Task: estimate the HSE06 result for delafossite AgAlO2 in #166.
Answer: unit cell volume (hexagonal axes) 132.4 Å³ and number of formula units Z 3

Task: estimate the PET-MAD-S 1.6 (machine-learned potential) result for LiVN2 in I-42d.
Answer: unit cell volume (16 atoms) 180.6 Å³

Q: What does MACE-MPA-0 (machine-learned potential) give for monoclinic InAlO3 in #12?
A: The unit cell volume (20 atoms) is 243.7 Å³.

Q: What does r2SCAN give for orthorhombic Pd2C in #58?
A: The conventional cell volume (6 atoms) is 75.24 Å³.

Task: estimate the PBEsol result for tetragonal BaAgSb in #109.
Answer: volume of the unit cell (12 atoms) 368.3 Å³

Task: estimate the PET-OMAD-S (machine-learned potential) result for Zr4C3P in Pm-3m.
Answer: volume of the unit cell 112.5 Å³ and number of formula units Z 1

Q: What does PBEsol give for tetragonal RhCu in #141?
A: The unit cell volume (Z = 4) is 100.4 Å³.

Q: What does r2SCAN+rVV10 give for orthorhombic FeSeI in #24?
A: The volume of the conventional unit cell is 366.7 Å³, the number of formula units Z is 4 and the volume per atom is 30.56 Å³.

Task: estimate the r2SCAN result for rhombohedral Sc2Mg12N3 in #166.
Answer: unit-cell volume (hexagonal axes) 948.1 Å³ and number of formula units Z 3

Task: estimate the r2SCAN+rVV10 result for monoclinic Sc2SnO4 in #14.
Answer: conventional cell volume (Z = 8) 793.5 Å³

Q: What does r2SCAN give for Ra2ScIrO6 in Fm-3m?
A: The unit-cell volume (Z = 4) is 560.8 Å³.

Task: estimate the HSE06 result for monoclinic MnSnNi10 in #12 (remark: doubtful: the cell isn't fully relaxed).
Answer: cell volume V 287.5 Å³ and number of formula units Z 2

Q: What does r2SCAN+D3(BJ) give for monoclinic TeOSe in #11?
A: The unit-cell volume is 123.3 Å³, the number of formula units Z is 2 and the volume per atom is 20.56 Å³.

Task: estimate the PBEsol result for tetragonal SrMg2As2 in #139.
Answer: conventional cell volume (10 atoms) 238.1 Å³

Q: What does PBE give for B20 NiSi?
A: The unit-cell volume is 92.25 Å³ and the number of formula units Z is 4.

Task: estimate the r2SCAN result for cubic LiAgSe in #216.
Answer: conventional cell volume 237.7 Å³ and number of atoms in the cell 12

Q: What does r2SCAN give for Rb3H6TeO6Cl3 in R-3c?
A: The volume of the conventional unit cell (hexagonal axes) is 1948 Å³, the number of atoms in the cell is 114 and the volume per atom is 17.09 Å³.

Q: What does r2SCAN give for orthorhombic Y2UPuO8 in #47?
A: The volume of the conventional unit cell is 151.6 Å³, the number of atoms in the cell is 12 and the volume per atom is 12.63 Å³.

Q: What does r2SCAN+rVV10 give for monoclinic Rh2OS2 in #15?
A: The cell volume V is 281.0 Å³ and the number of formula units Z is 4.

Task: estimate the HSE06 result for tetragonal KSrSb in #129.
Answer: conventional cell volume 266.4 Å³ and number of formula units Z 2

Q: What does r2SCAN+D3(BJ) give for α-ZrI2 in #11?
A: The volume of the unit cell (Z = 4) is 386.5 Å³ and the volume per atom is 32.21 Å³.

Q: What does PBE give for trigonal Al3PSb2 in #156?
A: The unit-cell volume is 161.8 Å³ and the number of formula units Z is 1.

Task: estimate the HSE06+D3 result for triclinic CH3N3O2S in #2.
Answer: unit cell volume 228.3 Å³ and number of formula units Z 2

Task: estimate the PBEsol result for orthorhombic InGaAl2N4 in #38.
Answer: unit-cell volume 189.7 Å³, number of atoms in the cell 16 and volume per atom 11.85 Å³